rev-vdW-DF2 run on half-Heusler ErPdSb finished: elastic constant C33 = 152 GPa, elastic constant C44 = 50.0 GPa, elastic constant C66 = 50.0 GPa
PBE+D3 run on chalcopyrite cadmium silicon phosphide finished: elastic constant C33 = 105 GPa, elastic constant C44 = 54.1 GPa, elastic constant C66 = 51.1 GPa
r2SCAN+D4 run on Pt (Fm-3m) finished: elastic constant C33 = 342 GPa, elastic constant C44 = 59.0 GPa, elastic constant C66 = 59.0 GPa [expt.: C44 = 76.5 GPa (fcc)]
DFT (PBEsol) run on TiTaMg2 (P4/mmm) finished: elastic constant C33 = 122.7 GPa, elastic constant C44 = 68.65 GPa, largest spin moment on one atom = 0.756 μB
DFT (PBEsol) run on NaTaN2 (I-42d) finished: elastic constant C33 = 93.55 GPa, elastic constant C44 = 44.63 GPa, Poisson's ratio (Hill average) = 0.280, longitudinal speed of sound in a polycrystal = 4.336 km/s, transverse speed of sound in a polycrystal = 2.396 km/s, elastic Debye temperature = 318.2 K
r2SCAN+rVV10 run on HfNbSe₂Te₂ (P3m1, no. 156) finished: elastic constant C33 = 40.21 GPa, elastic constant C44 = 13.84 GPa, Poisson's ratio (Hill average) = 0.213
DFT (PBEsol) run on Ta3W3C2N4 (P3m1) finished: elastic constant C33 = 891.6 GPa, elastic constant C44 = 253.9 GPa, Poisson's ratio (Hill average) = 0.217
AM05 run on hcp thallium finished: elastic constant C33 = 55.4 GPa, elastic constant C44 = 7.9 GPa, elastic constant C66 = 4.3 GPa [expt.: C33 = 54.9 GPa (α-Tl, hcp), C44 = 7.26 GPa (hexagonal, single crystal, 300 K, adiabatic), C66 = 2.7 GPa (hexagonal, single crystal, 298 K)]